Computed values

Within r²SCAN+rVV10, RbNaPbCl6 (space group P312) is found to have a shortest Pb–Cl bond length of 2.55 Å, a shortest Na–Cl bond length of 2.76 Å and a shortest Rb–Cl bond length of 3.24 Å. Within r2SCAN, CeMo2Si2C (space group P4/mmm, No. 123) is found to have a shortest Mo–C bond length of 2.11 Å, a distance between nearest silicon atoms of 2.37 Å and a shortest Ce–C bond length of 2.68 Å. Ba2PaIrO6 (space group Fm-3m, No. 225) was studied in r2SCAN, where its shortest Ir–O bond length equals 2.05 Å, its shortest Pa–O bond length equals 2.16 Å and its shortest Ba–O bond length equals 2.98 Å. Within r2SCAN, Na4SnGe2S6 (space group C2, No. 5) is found to have a shortest Ge–S bond length of 2.21 Å, a shortest Sn–S bond length of 2.73 Å and a shortest Na–S bond length of 2.86 Å.